| compound | space group | system | functional | result |
|---|---|---|---|---|
| Au1 Cu3 Sn6 | R-3m | -3% uniaxial strain along [0001] | PET-MAD-S 1.6 (machine-learned potential) | ΔE vs. the undeformed cell 4.168 meV/atom; uniaxial stress (+ tensile, − compressive) -1.968 GPa |
| MgMoN2 | P63/mmc | +1.5% biaxial strain in the (10-10) plane | r2SCAN meta-GGA | ΔE vs. the undeformed cell 7.759 meV/atom; average in-plane stress (tensile positive) 8.360 GPa |
| Pt1 S1 Se1 | C2/m | +1.2% biaxial strain in the (100) plane | r²SCAN+D3(BJ)-ATM+SOC | ΔE vs. the undeformed cell 3.765 meV/atom; average in-plane stress (tensile positive) 2.311 GPa |